Calculated properties

Task: estimate the r²SCAN result for Li2CeP2 in #164 (600 K).
Answer: third-order force as a percentage of the second-order force for classical thermal displacements 26, percentage share of four-phonon interactions in the scattering of heat-conducting phonons 9 and coherence contribution to lattice thermal conductivity in percent 3

Q: What does LDA give for LaScPt2Zn in #119?
A: The calculated band gap is 0.00 eV.

Task: estimate the r²SCAN result for PuBe4H12 in #204.
Answer: electron density-of-states effective mass 4.5 m₀, conduction band effective density of states N_c at room temperature 2.4e+20 cm^-3, ΔE to next CB (same spin) 0.12 eV, hole effective mass m_h* 12 m₀, hole DOS effective mass 11 m₀ and N_v at room temperature 9.4e+20 cm^-3

Task: estimate the r²SCAN result for Rb2Pt3S4 in #69 ((001) biaxial strain, ε = -2%).
Answer: effective mass of electrons 0.84 m₀

Q: What does HSE give for CoAlAm3S7 in #173?
A: The calculated band gap is 0.57 eV.

Q: What does r²SCAN give for Ca2Pt4CuGa3 in #115?
A: The Bader volume averaged over Ca sites is 13.3 Å3, the Bader volume averaged over Pt sites is 24.6 Å3, the Bader volume averaged over Cu sites is 13.8 Å3 and the Bader volume averaged over Ga sites is 14.4 Å3.

Task: estimate the r²SCAN result for amorphous Al0.5Ta0.33Si0.1Sr0.07O1.845 (remark: a learned potential made the glass).
Answer: formation energy -3.058 eV per atom

Q: What does HSE give for HfNi4Ag in #216?
A: The calculated band gap is 0.00 eV.

Task: estimate the GGA-PBEsol result for Au2Cu in Fmmm (I4mm order).
Answer: mean density of states in a window of roughly ±0.4 eV centred on E_F 0.281 states/eV per atom and ΔE vs. I4/mmm order 0.000 meV atom⁻¹

Task: estimate the r2SCAN+D3(BJ) result for BeZn3S4 in #215 (uniaxial strain ε = +1.6% along [001]).
Answer: lowest zone-centre optic mode frequency (negative when imaginary) 96.45 cm-1, average high-frequency dielectric constant 5.327, direction-averaged n(0) 2.308 and birefringence Δn (n_e − n_o) 0.016

Q: What does HSE give for RuCu in #38?
A: The volume is 12.6 Å3/atom.

Q: What does r²SCAN give for Y10Ga3Te3 in #189?
A: The calculated band gap is 0.00 eV.